First-principles data

Ta2MoCo (P4/mmm) by DFT-r2SCAN → elastic constant (C11) 379 GPa, elastic constant (C12) 161 GPa, elastic constant (C13) 140 GPa, elastic constant (C33) 366 GPa, elastic constant (C44) 60.0 GPa, elastic constant (C66) 70.8 GPa
CaAgScTe3 (P21/m) by r2SCAN+rVV10 → elastic constant (C44) 24.6 GPa, elastic constant (C55) 17.9 GPa, elastic constant (C66) 32.5 GPa, elastic constant (C15) -7.2 GPa, elastic constant (C25) -0.3 GPa, elastic constant (C35) 4.8 GPa
GeV4Se4S4 (F-43m) by DFT-r2SCAN → elastic constant (C11) 91.9 GPa, elastic constant (C12) 33.1 GPa, elastic constant (C44) 44.8 GPa
pyrophanite (manganese titanate) (R-3) by r2SCAN+U → elastic constant (C11) 317 GPa, elastic constant (C12) 155 GPa, elastic constant (C13) 106 GPa, elastic constant (C33) 245 GPa, elastic constant (C44) 54.8 GPa, elastic constant (C14) 12.7 GPa
Ca2Rh3Si5 (C2/c) by DFT-r2SCAN → elastic constant (C11) 239 GPa, elastic constant (C12) 83.9 GPa, elastic constant (C13) 91.6 GPa, elastic constant (C22) 220 GPa, elastic constant (C23) 114 GPa, elastic constant (C33) 184 GPa
RhTaO4 (I41md) by DFT-r2SCAN → elastic constant (C11) 518 GPa, elastic constant (C12) 31.7 GPa, elastic constant (C13) 190 GPa, elastic constant (C33) 385 GPa, elastic constant (C44) 98.0 GPa, elastic constant (C66) 31.9 GPa
defect chalcopyrite mercury gallium telluride by r2SCAN+rVV10 and r2SCAN → elastic constant (C11) 49.4 GPa, elastic constant (C12) 21.7 GPa, elastic constant (C13) 28.5 GPa, elastic constant (C33) 50.5 GPa, elastic constant (C44) 26.9 GPa, elastic constant (C66) 23.4 GPa
Ca2SnTe3 (Immm) by r2SCAN+rVV10 → elastic constant (C11) 74.6 GPa, elastic constant (C12) 11.3 GPa, elastic constant (C13) 40.8 GPa, elastic constant (C22) 110 GPa, elastic constant (C23) 11.5 GPa, elastic constant (C33) 77.3 GPa
Hf3Ti4TaN8 (R-3m) by DFT-r2SCAN → elastic constant (C11) 509 GPa, elastic constant (C12) 150 GPa, elastic constant (C13) 191 GPa, elastic constant (C33) 484 GPa, elastic constant (C44) 210 GPa, elastic constant (C14) -39.9 GPa
AgCuAsO4 (I-4) by DFT-r2SCAN → elastic constant (C16) 1.5 GPa
BaPdO(AsO4) (C2/c) by DFT-r2SCAN → elastic constant (C11) 77.2 GPa, elastic constant (C12) 32.8 GPa, elastic constant (C13) 32.3 GPa, elastic constant (C22) 162 GPa, elastic constant (C23) 58.9 GPa, elastic constant (C33) 205 GPa
NiS2 (Pnnm) by DFT-r2SCAN → elastic constant (C11) 209 GPa, elastic constant (C12) 50.9 GPa, elastic constant (C13) 50.8 GPa, elastic constant (C22) 195 GPa, elastic constant (C23) 43.5 GPa, elastic constant (C33) 160 GPa
Mg5Rh6P (Immm) by DFT-r2SCAN → elastic constant (C44) 80.6 GPa, elastic constant (C55) 81.0 GPa, elastic constant (C66) 63.8 GPa
BaNi4As2 (R-3m) by DFT-r2SCAN → elastic constant (C11) 194 GPa, elastic constant (C12) 96.0 GPa, elastic constant (C13) 59.4 GPa, elastic constant (C33) 166 GPa, elastic constant (C44) 45.3 GPa, elastic constant (C14) 44.9 GPa
Y4Ti3O12 (P-1) by DFT-r2SCAN → elastic constant (C45) 5.2 GPa, elastic constant (C46) 8.2 GPa, elastic constant (C56) -0.7 GPa
Ca2GaRhO6 (P21/c) by DFT-r2SCAN → elastic constant (C44) 98.0 GPa, elastic constant (C55) 77.2 GPa, elastic constant (C66) 74.2 GPa, elastic constant (C15) -4.7 GPa, elastic constant (C25) -6.3 GPa, elastic constant (C35) 0.4 GPa
La2Fe2Ge2C (C2/m) by DFT-r2SCAN → elastic constant (C46) 5.9 GPa
Sr4CoTaO8 (Cmmm) by r2SCAN+U → elastic constant (C44) 71.3 GPa, elastic constant (C55) 109 GPa, elastic constant (C66) 69.9 GPa
Ca6Si2O (P21/c) by DFT-r2SCAN → elastic constant (C44) 39.3 GPa, elastic constant (C55) 36.2 GPa, elastic constant (C66) 31.7 GPa, elastic constant (C15) 0.4 GPa, elastic constant (C25) -0.7 GPa, elastic constant (C35) -0.1 GPa
Ca2AgWO6 (P21/c) by DFT-r2SCAN (remark: elastically unstable) → elastic constant (C11) 182 GPa, elastic constant (C12) 95.6 GPa, elastic constant (C13) 76.0 GPa, elastic constant (C22) 205 GPa, elastic constant (C23) 95.3 GPa, elastic constant (C33) 244 GPa
NdCo2Al8 (Pbam) by DFT-r2SCAN → elastic constant (C44) 91.4 GPa, elastic constant (C55) 86.3 GPa, elastic constant (C66) 74.7 GPa
BaAgScSe3 (P21/m) by r2SCAN+rVV10 → elastic constant (C44) 32.0 GPa, elastic constant (C55) 21.5 GPa, elastic constant (C66) 41.0 GPa, elastic constant (C15) -10.3 GPa, elastic constant (C25) 0.0 GPa, elastic constant (C35) 4.7 GPa
Tl3Sr2PaS6 (C2/m) by r2SCAN+rVV10 → elastic constant (C44) 23.4 GPa, elastic constant (C55) 25.4 GPa, elastic constant (C66) 22.7 GPa, elastic constant (C15) -8.2 GPa, elastic constant (C25) 8.5 GPa, elastic constant (C35) 1.2 GPa
DyRh3B2 (P6/mmm) by DFT-r2SCAN → elastic constant (C11) 405 GPa, elastic constant (C12) 117 GPa, elastic constant (C13) 172 GPa, elastic constant (C33) 321 GPa, elastic constant (C44) 109 GPa
Sc3PdZn8 (R3m) by DFT-r2SCAN → elastic constant (C11) 181 GPa, elastic constant (C12) 64.2 GPa, elastic constant (C13) 58.5 GPa, elastic constant (C33) 171 GPa, elastic constant (C44) 56.7 GPa, elastic constant (C14) -4.5 GPa
RbCON4H (P-1) by DFT-r2SCAN → elastic constant (C11) 94.8 GPa, elastic constant (C12) 18.0 GPa, elastic constant (C13) 9.4 GPa, elastic constant (C22) 36.0 GPa, elastic constant (C23) 9.8 GPa, elastic constant (C33) 13.7 GPa
(NH4)2TiP4O13 (P-1) by r2SCAN+rVV10 → elastic constant (C45) -5.7 GPa, elastic constant (C46) -2.1 GPa, elastic constant (C56) 9.6 GPa
Cs3Rb2TlBr6 (C2/m) by r2SCAN+rVV10 → elastic constant (C46) -3.6 GPa
NiPdPtGa (Pmmm) by DFT-r2SCAN → elastic constant (C44) 106 GPa, elastic constant (C55) 94.3 GPa, elastic constant (C66) 101 GPa
C7H5ClN2O2 (P-1) by r2SCAN+rVV10 → elastic constant (C24) 0.6 GPa, elastic constant (C25) -3.1 GPa, elastic constant (C26) -2.0 GPa, elastic constant (C34) 4.8 GPa, elastic constant (C35) 7.0 GPa, elastic constant (C36) 2.2 GPa
Cu5Al6 (Immm) by DFT-r2SCAN → elastic constant (C11) 233 GPa, elastic constant (C12) 113 GPa, elastic constant (C13) 38.7 GPa, elastic constant (C22) 149 GPa, elastic constant (C23) 112 GPa, elastic constant (C33) 214 GPa
Zr3Ru4Sn (R-3m) by DFT-r2SCAN → elastic constant (C11) 332 GPa, elastic constant (C12) 132 GPa, elastic constant (C13) 137 GPa, elastic constant (C33) 318 GPa, elastic constant (C44) 113 GPa, elastic constant (C14) 13.9 GPa